HSE06 gives Al<sub>2</sub>La<sub>2</sub>Se<sub>3</sub>S (Cm, #8) a unit cell volume of 386.2 Å³, a number of formula units Z of 2 and a volume per atom of 24.14 Å³.
r2SCAN+D3(BJ) gives C7H6IN3O4S2 (P1) a cell volume (23 atoms) of 269.7 Å³.
r2SCAN gives WTa<sub>2</sub>ZrC<sub>4</sub> (C2/m, #12) a conventional cell volume (16 atoms) of 181.0 Å³.
r2SCAN gives Zr<sub>2</sub>GeTe (R3m, #160) a conventional cell volume (hexagonal axes, Z = 3) of 272.2 Å³.
HSE06 predicts that Sc6SnSi2Te3 (C2/m) has a unit cell volume of 573.4 Å³, a number of formula units Z of 2 and a volume per atom of 23.89 Å³.
PBEsol gives KAgTa2O6 (R32) a cell volume (hexagonal axes) of 372.3 Å³ and a number of formula units Z of 3.
MACE-MPA-0 (machine-learned potential) gives Pb4CdTe5 (C2/m) a volume of the conventional unit cell (Z = 2) of 679.0 Å³.
r2SCAN gives Ta<sub>6</sub>K<sub>4</sub>O<sub>17</sub> (Amm2, #38) a unit cell volume of 704.7 Å³ and a number of formula units Z of 2.
r2SCAN gives Rh<sub>4</sub>SrGe<sub>6</sub> (I-42m, #121) a volume of the conventional unit cell (22 atoms) of 393.4 Å³.
vdW-DF2 gives CaAlSiN3 (Cc) a unit cell volume (Z = 4) of 293.5 Å³.
r2SCAN gives lanthanum nickel carbide (Amm2, #38) a cell volume V (8 atoms) of 111.2 Å³.
MACE-MPA-0 (machine-learned potential) gives InGaBN<sub>3</sub> (P3m1, #156) a unit cell volume (Z = 1) of 65.52 Å³.
PET-OMat-S (machine-learned potential) gives MgHgCd<sub>2</sub>S<sub>4</sub> (R3m, #160) a volume of the conventional unit cell (hexagonal axes) of 613.6 Å³ and a number of atoms in the cell of 24.
rVV10 predicts that SnZr<sub>2</sub>S<sub>2</sub>Se<sub>4</sub> (P3m1, #156) has a unit-cell volume (Z = 1) of 229.1 Å³.
PBE+U predicts that PbV<sub>3</sub>CdO<sub>9</sub> (Cc, #9) has a volume of the conventional unit cell (Z = 4) of 772.8 Å³.
PET-OMat-S (machine-learned potential) gives silicon carbide (P3m1, #156) a unit cell volume (6 atoms) of 65.54 Å³.
Stillinger-Weber (force field) predicts that Zn<sub>4</sub>Cd<sub>3</sub>Se<sub>7</sub> (R3m, #160) has a cell volume (hexagonal axes, 42 atoms) of 1039 Å³ and a volume per atom of 24.74 Å³.
PET-OMAD-S (machine-learned potential) predicts that Zn<sub>2</sub>SSe (R3m, #160) has a cell volume V (hexagonal axes) of 249.0 Å³, a number of atoms in the cell of 12 and a volume per atom of 20.75 Å³.
r2SCAN+D4 predicts that lanthanum gallate (Imma, #74) has a unit cell volume (Z = 4) of 234.0 Å³.
r2SCAN gives RbEuP2O7 (R3m) a cell volume V (hexagonal axes, Z = 3) of 571.6 Å³.
MACE-MPA-0 (machine-learned potential) gives TiSc<sub>4</sub>O<sub>8</sub> (C2/m, #12) a cell volume V of 328.3 Å³ and a number of atoms in the cell of 26.
r2SCAN gives HfTiOS (R3m) a conventional cell volume (hexagonal axes, Z = 3) of 159.4 Å³.
r2SCANh gives Mg<sub>2</sub>CaPAs (P3m1, #156) a unit cell volume (Z = 1) of 111.6 Å³.
PBE gives yttrium tantalate (P-4m2, #115) a conventional cell volume of 69.72 Å³ and a number of atoms in the cell of 6.